Computed values

* Ca2LaZn2Ga2 in R-3m, No. 166: DFT (r2SCAN) CIE L* 78, CIE 1976 a* coordinate 2, CIE 1976 b* coordinate 5, CIELAB chroma C* 5
* ordered Sr2Zn0.5Cd0.5Bi2 in Cm, No. 8: GW (G0W0@r²SCAN) calculated bandgap energy 0.46 eV
* La6Bi3SbAs2 in C2/m, No. 12: r²SCAN+rVV10 second-order elastic constant C44 59.8 GPa, second-order elastic constant C55 28.9 GPa, second-order elastic constant C66 25.3 GPa, second-order elastic constant C15 15.9 GPa, second-order elastic constant C25 -8.6 GPa, second-order elastic constant C35 -7.6 GPa
* Hf3BSe3 in P21/m, (010) surface, 3.6 Å film: DFT (r2SCAN) mean distance to the closest neighbouring atom 2.360 Å, slab thickness between the outermost nuclei 3.397 Å, shortest interatomic distance d_min 2.150 Å